Crystal	Symmetry	System	Functional	Remark	Result
monoclinic hexaindium heptasulfide	P2_1/m, no. 11	+1.5% biaxial strain in the (001) plane, other dimensions held	GGA-PBEsol	-	energy difference ΔE with respect to the unstrained lattice 3.368 meV/atom; mean in-plane stress σ∥ (positive = tensile) 1.618 GPa
YBi2O4Br	P4/mmm	electrons	HSE06 + spin-orbit coupling	-	largest ratio of power factor to scattering time at 300 K 2.4 ×10¹⁰ W/(m K² s); largest ratio of power factor to scattering time at 600 K 6.5 ×10¹⁰ W/(m K² s); largest ratio of power factor to scattering time at 900 K 11 ×10¹⁰ W/(m K² s)
triclinic lithium nickel tin oxide Li5Ni3Sn2O10	P-1, no. 2	-	HSE	-	size of the largest magnetic moment inside any nickel atomic sphere 1.66 μB; size of the largest magnetic moment inside any oxygen atomic sphere 0.15 μB
Sc3Fe4Ge4	Immm	-	Meep, on r²SCAN	-	ER of the wire-grid polarizer (WGP) at 365 nm 28.3 dB; transmittance of the wire-grid polariser at a wavelength of 365 nm 65 %
rhombohedral gold titanium sulfide AuTi3S6	R-3, no. 148	-	r²SCAN	-	formation energy -1.26 eV atom⁻¹
Rh2S3	Pbcn	-	r²SCAN + spin-orbit coupling	The undoped crystal's own electrons and holes change the coefficient by 10 μV/K or more up to 10¹⁹ per cm³ at 600 K and up to 10²⁰ at 900 K, and the second set's often at heavier doping and lower temperature too. Those values hang on the gap, and on giving electrons and holes the same relaxation time. r2SCAN usually makes a gap too narrow	undoped conductivity σ divided by scattering time τ at 300 K 0.00035 ×10¹⁸ per Ω m s; undoped conductivity σ divided by scattering time τ at 600 K 0.079 ×10¹⁸ per Ω m s; undoped conductivity σ divided by scattering time τ at 900 K 0.67 ×10¹⁸ per Ω m s
cubic Cs2TeAt6	Fm-3m, no. 225	-	r²SCAN shifted to the HSE06 gap + spin-orbit coupling	-	RI (long-wavelength limit) 3.24; ion-clamped dielectric constant 10.5; optical constant n at 589 nm 3.14; photon energy at which the direct absorption coefficient reaches 1 μm⁻¹ 0.95 eV; theoretical energy difference ΔE (absorption onset minus band gap) 0.29 eV; photon energy at which the direct absorption coefficient reaches 10 μm⁻¹ 1.17 eV
GaGeBi2	Fm-3m	-	GGA-PBEsol	doubtful	mean density of states in a window of roughly ±0.2 eV centred on EF 0.601 states/eV per atom; ⟨vF⟩ 9.837 10⁵ m/s